DFT results

| formula | space group | theory | remark | magnetization M [μ_B/atom] |
|---|---|---|---|---|
| Sr4As2O | #139 | HSE06 hybrid DFT | - | 0.00 |
| niobium arsenide | #109 | vdW-DF3-opt2 | - | 0.00 |
| Ni3Zn | #139 | r2SCAN meta-GGA | - | 0.32 |
| Rb4Hf3Se14 | C2/c | r²SCAN+rVV10 | - | 0.00 |
| Ba5SrO2(CO4)2 | C2 | r2SCAN meta-GGA | - | 0.00 |
| CuZrTe2 | #156 | r2SCAN meta-GGA | - | 0.20 |
| Li5Hg2Bi5 | #107 | r²SCAN+rVV10 | - | 0.00 |
| Mg3Ti2O7 | #2 | r2SCAN meta-GGA | - | 0.00 |
| KCoS2 | #119 | r²SCAN+rVV10 | - | 0.02 |
| Zr3Cu4Si6 | I4/mmm | r2SCAN meta-GGA | - | 0.00 |
| ZrTaNi6 | #187 | r2SCAN meta-GGA | - | 0.00 |
| Na2EuYb2 | #164 | r²SCAN+rVV10 | the magnetic order is undecided | 0.00 |